## monoclinic Nb2V2CN3 (P2/m, No. 10)
vdW-DF3-opt2 results
unit cell volume (8 atoms): 77.91 Å³
volume per atom: 9.738 Å³

## hexagonal HfVN2 (P-6m2, No. 187)
DFT-PBE results
unit cell volume: 40.48 Å³
number of atoms in the cell: 4